Simulation summary

At the DFT (PBE) level, Fe3O6Sc in R3 shows a largest atomic moment of 3.56 μB, a magnetisation of 0.55 T and a lead of parallel spins over the best other order of -243 meV per magnetic atom.